With r2SCAN+rVV10, we obtain for AuInSe2 (gold indium selenide) (space group #84) a mean atoms-in-molecules (AIM) charge on Au of -0.09 e, a mean atoms-in-molecules (AIM) charge on In of 1.15 e and a mean atoms-in-molecules (AIM) charge on Se of -0.53 e.